Calculated properties

Crystal; Space group; Method; Remark; Net magnetic moment [μB per formula unit]
LiMn2HF4; I41/amd; r²SCAN+U; -; 0.00
In₃S₄; R-3m, rhombohedral; DFT-r2SCAN; -; 0.00
ZnGeAsP; I212121; r²SCAN+rVV10; -; 0.00
CaBaAs₂; P-62m, hexagonal; r²SCAN+rVV10; -; 0.00
NaCdBi; Pnma; DFT-PBEsol; -; 0.00
MoNbSr₂O₆; I4/m, tetragonal; HSE06+D3; -; 0.00
RuMnP₂; Pmc2₁, orthorhombic; r²SCAN+rVV10; another spin order may be lower; 1.10
Fe₂ScLiO₄; P4/mmm, tetragonal; DFT-r2SCAN; another spin order may be lower; 6.69
MnRh5Cu2; I4/mmm; DFT-PBEsol; other calculations of this phase find no net moment; 1.88
VHf₃N₄; Pmmm, orthorhombic; DFT-PBEsol; another spin order may be lower; 1.10
Pt₄Ni₅; C2/m, monoclinic; DFT-r2SCAN; the magnetic order is undecided; 5.91
Al₃Ag₁₀Cr₂; Immm, orthorhombic; DFT-PBE; -; 0.00